Calculated properties

Task: estimate the MS2 result for Cd4SnGe3As8 [#5] (remark: doubtful: it includes the strain energy of another functional's geometry).
Answer: energy of mixing from CdSnAs2 and CdGeAs2 in the I-42d structure 4.716 meV/atom